DFT results

Q: What does r2SCAN+rVV10 give for triclinic C₆H₆CoNO₃P (space group P-1, No. 2)?
A: The calculated bandgap is 1.92 eV.